Calculated properties

With r2SCAN+U, we obtain for Ce3KBr8 (space group C2/m) a shortest Ce–Br bond length of 2.96 Å and a shortest K–Br bond length of 3.28 Å.
With r2SCAN, we obtain for Al6Am4PoO12 (space group I-43m) an avg. Bader vol. (Al) of 3.5 Å³, an avg. Bader vol. (Am) of 26.0 Å³, an avg. Bader vol. (Po) of 66.1 Å³ and an avg. Bader vol. (O) of 18.5 Å³.
With r2SCAN, we obtain for RuFeV4 (space group P4/mmm) a 3d orbital population per V atom (occupied states) of 3.9, a band center ε_3d − E_F of occupied V states of -2.04 eV, a 3d orbital population per Fe atom (occupied states) of 6.7, a band center ε_3d − E_F of occupied Fe states of -2.87 eV, a 4d orbital population per Ru atom (occupied states) of 7.3 and a band center ε_4d − E_F of occupied Ru states of -3.42 eV.
With r2SCAN+rVV10, we obtain for the V2AlC(10-10)/Ta2C(10-10) interface an interface separation energy of 3.69 J/m2, a shortest film–substrate distance of 1.54 Å and a work function difference (film minus the substrate) of -1.11 eV.
With r2SCAN, we obtain for the Ga_Al–Hf_Al pair in θ-Al2O3 (space group C2/m) a (1-/1+) transition level above the valence band of 4.49 eV.
Calculations on AgMnTaS4 (space group Imma) with r2SCAN yield a 4d orbital population per Ag atom (occupied states) of 9.7, a band center ε_4d − E_F of occupied Ag states of -3.98 eV, a 3d orbital population per Mn atom (occupied states) of 5.3, a band center ε_3d − E_F of occupied Mn states of -3.25 eV, a 5d orbital population per Ta atom (occupied states) of 3.5 and a 3p orbital population per S atom (occupied states) of 4.8.
With HSEsol, we obtain for cubic CdF2 a θ_D of 333 K. In experiments on it, the Debye temperature is 317 K (CaF2 type, 298 K, diffraction, X-ray Debye-Waller factors).
Calculations on ZnCuZr4 (space group P4/mmm) with r2SCAN yield a shortest Zr–Cu bond length of 2.86 Å and a shortest Zr–Zn bond length of 2.91 Å.
Calculations on PtNi2CrN (space group P4/mmm) with PBEsol (remark: doubtful: the cell and its end members may not have kept one structure) yield a ΔE_mix vs. Pm-3m Ni3PtN and Pm-3m Cr3PtN of -17.27 meV atom⁻¹.
Calculations on KNa2BS3 (space group Pmmn) with r2SCAN+rVV10 shifted to the HSE06 gap yield a n_∞ of 1.85, an electronic contribution to the dielectric constant of 3.44, an index of refraction n for 589 nm light of 1.91, a birefringence in the long-wavelength limit of 0.208, a refractive-index anisotropy at 589 nm of 0.244 and an Abbe value of 20.
Calculations on the point defect Ge_Zn in ZnCdGe2P4 (space group I-4) (in the growth environment that most promotes this defect) with r2SCAN with HSE06 band edges yield a formation energy in the +2 charge state with the Fermi level at the valence band maximum of -0.75 eV, a formation energy in the +1 charge state with the Fermi level at the valence band maximum of 0.15 eV, a formation energy in the 0 charge state with the Fermi level at the valence band maximum of 1.35 eV and a formation energy in the -1 charge state with the Fermi level at the valence band maximum of 3.45 eV.
With r2SCAN+rVV10, we obtain for ScGeTe4 (space group Cmc21) a shear modulus of 15.3 GPa, an elastic modulus of 38.4 GPa, a Poisson's ratio (μ) of 0.26, a crystallographic density D_x of 5.85 g cm⁻³, a bulk modulus under hydrostatic loading of 25.0 GPa and a universal anisotropy factor A_U of 0.93.
Calculations on Pt2Sr3O6 (space group C2/c) with r2SCAN yield an average second-order on-site IFC of Sr atoms of 113 N/m, an average second-order on-site IFC of Pt atoms of 533 N/m and an average second-order on-site IFC of O atoms of 186 N/m.
With r2SCAN+rVV10, we obtain for CoSeCl (space group P3m1) an average electron effective mass of 1.30 m_0.
With r2SCAN, we obtain for ZnAu6PtBa2 (space group C2/m) a calculated electronic band gap E_g with SOC included of 0.00 eV.
Calculations on a CuAu(101)/BaO-terminated BaSnO3(001) stack with r2SCAN+rVV10 yield a film–substrate separation of 2.64 Å.
Calculations on β-SiC (at 600 kelvin) with r2SCAN yield a κ_L of 200 W/(m K), a lattice thermal conductivity κ_pure of isotopically pure material of 210 W/(m K), a lattice thermal conductivity at a crystallite size of 100 nm of 81 W/(m K), a phonon thermal diffusivity D_ph of 59 mm²/s, a constant-volume heat capacity of 3.33 MJ/(m³ K) and a heat-capacity-weighted relative anharmonic linewidth (% of phonon frequency) of 0.37.
Calculations on NiO2H (space group Cm) with r2SCANh yield a calculated minimum direct band gap of 1.59 eV and a crystallographic density D_x of 4.71 g cm⁻³. In experiments on NiO2H (β), the density is 4.68 g/cm³.
With r2SCAN, we obtain for CoNiAs (space group Pnma) a cobalt 3d density of states at the Fermi energy per eV per cobalt atom of 0.43, a nickel 3d density of states at the Fermi energy per eV per nickel atom of 0.30, an arsenic 4s density of states at the Fermi energy per eV per arsenic atom of 0.016 and an arsenic 4p density of states at the Fermi energy per eV per arsenic atom of 0.11.
With r2SCAN+rVV10, we obtain for BeAgKBr4 (space group P21/m) a valence-band separation E_v1 − E_v2 of 0.00 eV.
Calculations on Al2Ga2ZnMgO8 (space group Imm2) with GW (G0W0@PBE) yield a calculated largest E_g near the Fermi energy of 5.660 eV and a calculated gap between the highest occupied and lowest unoccupied levels of 5.660 eV.
With r2SCAN+U, we obtain for Rb2V3O8 (space group P4bm) a crystallographic density D_x of 3.38 g cm⁻³ and a signed distance to the hull of all other phases (positive above) of -26 meV atom⁻¹.
Calculations on PbLa2CaO6 (space group R-3) with HSE06 yield a bulk modulus B_0 of 90 GPa.
With r2SCAN+rVV10, we obtain for Ga2MnSbO8 (space group Cmmm) (under an applied pressure of 20 GPa) a mean density of states in a window of roughly ±0.4 eV centred on E_F of 0.195 states/eV per atom, a spin polarisation of the electronic states near the Fermi level of 78.61 % and a highest spin magnetic moment among all atomic sites of 2.231 μB.
With SevenNet-0 (machine-learned potential), we obtain for MnGa2S4 (space group I-4) (-1.5% biaxial strain in the (001) plane) a lowest zone-centre optic mode frequency (negative when imaginary) of 90.87 cm-1.
With r2SCAN, we obtain for CoSi3P3 (space group P21) a r.m.s. amplitude of vibration of cobalt parallel to the a axis at 298 K of 0.054 Å, a square root of the b-axis mean-square displacement of Co at 298 K of 0.054 Å, a square root of the c-axis mean-square displacement (MSD) of Co at 298 K of 0.055 Å, a r.m.s. amplitude of vibration of silicon parallel to the a axis at 298 K of 0.067 Å, a square root of the b-axis mean-square displacement of Si at 298 K of 0.068 Å and a square root of the c-axis mean-square displacement (MSD) of Si at 298 K of 0.066 Å.
With r2SCAN, we obtain for CaRuSi (space group P4/nmm) an enthalpy of formation of -0.7 eV per atom.
Calculations on PdZnLa2O6 (space group R-3) with HSE06 yield a calculated energy band gap of 3.0 eV.
With r2SCAN+rVV10, we obtain for Au6TlCs3S5 (space group P31m) a shear modulus of 6.5 GPa, an elastic modulus of 17.3 GPa, a Poisson's ratio (μ) of 0.32, a crystallographic density D_x of 6.88 g cm⁻³, a bulk modulus under hydrostatic loading of 14.2 GPa and a universal anisotropy factor A_U of 3.6.
With PBEsol, we obtain for InZnCuBa (space group R3m) a Debye characteristic temperature from elastic data of 198.8 K.
Calculations on an AuCu contact to GaAs(100) with r2SCAN yield an interface energy of 0.75 J/m2.
With r2SCAN, we obtain for NaSr3RhO6 (space group R-3c) a calculated energy band gap of 0.0 eV.